With DFT (r2SCAN), we obtain for La₃Au₂Si₃ (Cmcm) a number of 3p electrons per silicon atom in filled states of 3.0 and an occupied Si 3p band center relative to the Fermi level of -2.61 eV.
With r²SCAN+rVV10 with HSE06 band edges, we obtain for antisite Te on the W sublattice in 2H-tungsten(IV) telluride a (2+/+) charge transition level above the VBM of 0.10 eV, a (2+/+) charge transition level below the CBM of 1.15 eV, a (+/0) charge transition level above the VBM of 0.30 eV, a (+/0) charge transition level below the CBM of 0.94 eV, a (0/-) charge transition level above the VBM of 0.75 eV and a (0/-) charge transition level below the CBM of 0.49 eV.
Calculations on LaSc₂Ga₃ (P4/mmm) (+1.6% biaxial strain in the (001) plane) with DFT (r2SCAN) yield a frequency of the lowest Γ-point optical mode (negative values denote imaginary frequencies) of 73.59 cm^-1.
With DFT (r2SCAN), we obtain for strontium zincate (SrZnO₂) (Pnma) a hole Fröhlich coupling constant of 5.5 and a Fröhlich coupling constant α_e of 1.6.
With r²SCAN+rVV10 with HSE06 band edges, we obtain for I4₁/amd LuVO₄(100) on top of P6₃/mmc MoTe₂(0001) a band offset VBM(LuVO₄) − VBM(MoTe₂) of -3.36 eV and a band offset CBM(LuVO₄) − CBM(MoTe₂) of -0.14 eV.
Calculations on WVS₃Se (P3m1) with PBEsol+DMFT yield a maximum dynamically screened moment of a d shell in the paramagnetic state of 0.497 μB, an instantaneous d-shell moment (maximum over sites) of 1.820 μB and a mass enhancement m*/m of 1.471.
With DFT (r2SCAN), we obtain for LaSbO₂Se (Cmcm) a shear modulus G of 49.5 GPa, a Young's modulus E of 125 GPa, a Poisson coefficient of 0.26, a theoretical density of 6.69 g/cm3, a hydrostatic bulk modulus of 81.7 GPa and a universal anisotropy of 0.55.
With DFT (r2SCAN), we obtain for PdPbF6 (R-3) (+2% biaxial strain in the (0001) plane) a frequency of the lowest Γ-point optical mode (negative values denote imaginary frequencies) of 89.09 cm^-1, a ⟨ε_∞⟩ of 3.482 and a direction-averaged n(0) of 1.866.
With DFT (r2SCAN), we obtain for Ta₅Mo₄Mn (P4/mmm) a ħω_ph at 50% of cumulative ρ(77 K) of 18 meV.
With hybrid DFT (HSE06), we obtain for Y₂Si₇O₂ (R3̄m) a calculated E_g^dir of 2.03 eV.
With r²SCAN+rVV10 with HSE06 band edges, we obtain for BaSb₂Se₄ (P2₁/c) a p-type doping limit above the VBM of -0.13 eV and an E_C − E_F at the n-type dopability limit of 0.43 eV.
With r²SCAN+rVV10, we obtain for P6₃/mmc Ti₂AlN(0001) with a P6/mmm HfB₂(101̄1) overlayer an ideal work of separation (W_sep) of 4.39 J/m², a shortest distance across the interface of 2.16 Å and a contact potential difference Φ(HfB₂) − Φ(Ti₂AlN) of -0.519 eV.
Calculations on BaMg2Au2 (I4/mmm) with PBEsol+SOC yield a ħω_max of 33 meV.
With DFT (r2SCAN), we obtain for Pd₄₀Cu₃₀P₂₀Ni₁₀ glass (remark: a learned potential made the glass) a mass per unit volume of 9.11 g/cm3.
With CHGNet 0.3.0 (machine-learned potential), we obtain for CrTiSi3C5 (P3m1) (-1% biaxial strain in the (0001) plane) a frequency of the lowest Γ-point optical mode (negative values denote imaginary frequencies) of 77.11 cm^-1.
Calculations on a (120)-oriented calcium metagermanate perovskite surface (Pnma) with DFT (r2SCAN) yield a surface energy of 1.15 J/m².